* MnCoIr2Si2 (P21/m): r²SCAN total magnetic moment per formula unit 0.00 μB
* RbFeS2 (C2/c): PBEsol+SOC total magnetic moment per formula unit 0.00 μB
* nickel trifluoride (R-3): r2SCAN+U total magnetic moment per formula unit 1.0 μB
* LaCoN3 (P21/m): r²SCAN total magnetic moment per formula unit 0.00 μB
* BaMn2N2 (I4/mmm): r²SCAN total magnetic moment per formula unit 0.00 μB
* KTiTaO5 (Pnma): r²SCAN total magnetic moment per formula unit 0.00 μB
* ZnNbF6 (P-1): r²SCAN total magnetic moment per formula unit 1.00 μB
* Hf3V8Cr (P-4m2): r²SCAN total magnetic moment per formula unit 0.00 μB
* Hf2VN4 (Pnma): r2SCAN+rVV10 (remark: the magnetic order is undecided) total magnetic moment per formula unit 0.88 μB
* Mg3W2O10 (Pbcn): r2SCAN+U (remark: the magnetic order is undecided) total magnetic moment per formula unit 2.00 μB
* Cs2NaGaP2 (Ibam): r2SCAN+rVV10 total magnetic moment per formula unit 0.00 μB
* Li3GaI6 (C2/m): r2SCAN+rVV10 total magnetic moment per formula unit 0.00 μB